First-principles data

Task: estimate the r2SCAN result for Nb₂Co₃Ir₃ [P-6m2].
Answer: principal component of the electric field gradient at the cobalt site 3.43 ×10²¹ V/m², EFG asymmetry parameter η at the Co site 0.84, absolute value of eQV_zz/h at the cobalt nucleus 34.8 MHz and highest-frequency Co NQR line 6.89 MHz

Q: What does r2SCAN give for InGeO3 [C2/c]?
A: The nearest-neighbour Ge–O distance is 1.72 Å and the nearest-neighbour In–O distance is 2.13 Å.